low quartz (SiO2), carbon–oxygen defect pair (C_Si–O_i)
functional: r²SCAN
binding energy (positive if they attract) (C_Si(0) + O_i(+1) → C_Si–O_i(+1)): 1.82 eV
binding energy (positive if they attract) (C_Si(0) + O_i(0) → C_Si–O_i(0)): 1.16 eV